Calculated properties

Within HSE06 with spin–orbit coupling, CdZnSeS (space group P3m1) is found to have a undoped Seebeck coefficient (a, 900 K) of -482 μV/K and a undoped Seebeck coefficient (c, 900 K) of -880 μV/K.

Within HSE06 with spin–orbit coupling, Bi2Se2S (space group Immm, orthorhombic) is found to have a undoped Seebeck coefficient (c, 300 K) of -11 μV/K, a undoped Seebeck coefficient (c, 600 K) of -26 μV/K and a undoped Seebeck coefficient (c, 900 K) of -33 μV/K.

Within r2SCAN with spin–orbit coupling, chalcopyrite Ga2AsP is found to have a undoped Seebeck coefficient (a, 900 K) of -369 μV/K and a undoped Seebeck coefficient (c, 900 K) of -309 μV/K.

Within r2SCAN with spin–orbit coupling, copper indium zirconium selenide (CuInZrSe3) (space group Cmcm, orthorhombic) (remark: The undoped crystal's own electrons and holes change the coefficient by 10 μV/K or more up to 10¹⁹ per cm³ at 600 K and up to 10²⁰ at 900 K, and the second set's often at heavier doping and lower temperature too. Those values hang on the gap, and on giving electrons and holes the same relaxation time. r2SCAN usually makes a gap too narrow. HSE06 gives these bands a gap of 0.78 eV) is found to have a undoped Seebeck coefficient (a, 300 K) of -556 μV/K, a undoped Seebeck coefficient (a, 600 K) of -314 μV/K, a undoped Seebeck coefficient (a, 900 K) of -214 μV/K, a undoped Seebeck coefficient (b, 300 K) of 706 μV/K, a undoped Seebeck coefficient (b, 600 K) of 388 μV/K and a undoped Seebeck coefficient (b, 900 K) of 284 μV/K.

lithium barium silicide (Li2BaSi) (space group Pmmn, orthorhombic) was studied in r2SCAN with spin–orbit coupling (remark: The undoped crystal's own electrons and holes change the coefficient by 10 μV/K or more up to 10²⁰ per cm³ at 300 K, up to 10²⁰ at 600 K and up to 10²⁰ at 900 K, and the second set's often at heavier doping and lower temperature too. Those values hang on the overlap, and on giving electrons and holes the same relaxation time. r2SCAN can close a real gap. HSE06 gives these bands no gap), where its undoped Seebeck coefficient (a, 300 K) equals 49 μV/K, its undoped Seebeck coefficient (a, 600 K) equals 65 μV/K, its undoped Seebeck coefficient (a, 900 K) equals 65 μV/K, its undoped Seebeck coefficient (b, 300 K) equals 50 μV/K, its undoped Seebeck coefficient (b, 600 K) equals 61 μV/K and its undoped Seebeck coefficient (b, 900 K) equals 57 μV/K.

barium gallium tin hydride (BaGaSnH) (space group P3m1, trigonal) was studied in r2SCAN with spin–orbit coupling (remark: The undoped crystal's own electrons and holes change the coefficient by 10 μV/K or more up to 10¹⁸ per cm³ at 600 K and up to 10¹⁹ at 900 K, and the second set's often at heavier doping and lower temperature too. Those values hang on the gap, and on giving electrons and holes the same relaxation time. r2SCAN usually makes a gap too narrow. HSE06 gives these bands a gap of 0.69 eV), where its undoped Seebeck coefficient (300 K) equals -304 μV/K, its undoped Seebeck coefficient (600 K) equals -188 μV/K and its undoped Seebeck coefficient (900 K) equals -146 μV/K.

Within HSE06 with spin–orbit coupling, copper rhodium sulfide (CuRhS2) (space group R-3m, rhombohedral) is found to have a undoped Seebeck coefficient (900 K) of -556 μV/K.

Within r2SCAN with spin–orbit coupling, potassium triselenide (space group Cmc2_1, orthorhombic) (remark: The undoped crystal's own electrons and holes change the coefficient by 10 μV/K or more up to 10¹⁹ per cm³ at 900 K, and the second set's often at heavier doping and lower temperature too. Those values, of which some even have their sign reversed, hang on the gap, and on giving electrons and holes the same relaxation time. r2SCAN usually makes a gap too narrow. HSE06 gives these bands a gap of 1.49 eV) is found to have a undoped Seebeck coefficient (600 K) of -593 μV/K and a undoped Seebeck coefficient (900 K) of -456 μV/K.

Within HSE06 with spin–orbit coupling, GeAsP (space group P2_1, monoclinic) is found to have a undoped Seebeck coefficient (900 K) of -218 μV/K.

Within r2SCAN with spin–orbit coupling, cesium uranyl bromide (space group P2_1/c, monoclinic) (remark: The holes are so heavy that they may hop rather than move in bands, which the calculation assumes) is found to have a undoped Seebeck coefficient (second, 900 K) of 1026 μV/K and a undoped Seebeck coefficient (third, 900 K) of 1042 μV/K.

Within HSE06 with spin–orbit coupling, cadmium zinc oxide (CdZn3O4) (space group P3m1, trigonal) is found to have a undoped Seebeck coefficient (a, 900 K) of -714 μV/K and a undoped Seebeck coefficient (c, 900 K) of -958 μV/K.

Within HSE06 with spin–orbit coupling, sulvanite-type copper tantalum telluride is found to have a undoped Seebeck coefficient (900 K) of 398 μV/K.

calcium platinum phosphide (CaPtP) (space group Pmc2_1, orthorhombic) was studied in HSE06 with spin–orbit coupling, where its undoped Seebeck coefficient (c, 300 K) equals 97 μV/K, its undoped Seebeck coefficient (c, 600 K) equals 113 μV/K and its undoped Seebeck coefficient (c, 900 K) equals 119 μV/K.

Within r2SCAN with spin–orbit coupling, Nb2C (space group Pnma) (remark: The undoped crystal's own electrons and holes change the coefficient by 10 μV/K or more up to 10²¹ per cm³ at 300 K, up to 10²¹ at 600 K and up to 10²¹ at 900 K, and the second set's often at heavier doping and lower temperature too. Those values, of which some even have their sign reversed, hang on the overlap, and on giving electrons and holes the same relaxation time. r2SCAN can close a real gap) is found to have a undoped Seebeck coefficient (300 K) of -29 μV/K, a undoped Seebeck coefficient (600 K) of -45 μV/K and a undoped Seebeck coefficient (900 K) of -49 μV/K.

Al2GeS (space group I-42d, tetragonal) was studied in HSE06 with spin–orbit coupling, where its undoped Seebeck coefficient (a, 900 K) equals -568 μV/K and its undoped Seebeck coefficient (c, 900 K) equals -487 μV/K.

Within r2SCAN with spin–orbit coupling, Ca2Sb2O2Se3 (space group C2/m) (remark: The undoped crystal's own electrons and holes change the coefficient by 10 μV/K or more up to 10¹⁸ per cm³ at 600 K and up to 10¹⁹ at 900 K, and the second set's often at heavier doping and lower temperature too. Those values hang on the gap, and on giving electrons and holes the same relaxation time. r2SCAN usually makes a gap too narrow. HSE06 gives these bands a gap of 0.63 eV) is found to have a undoped Seebeck coefficient (best conducting, 300 K) of 67 μV/K, a undoped Seebeck coefficient (best conducting, 600 K) of -8 μV/K, a undoped Seebeck coefficient (best conducting, 900 K) of -30 μV/K, a undoped Seebeck coefficient (second, 300 K) of -16 μV/K, a undoped Seebeck coefficient (second, 600 K) of 3 μV/K and a undoped Seebeck coefficient (second, 900 K) of 11 μV/K.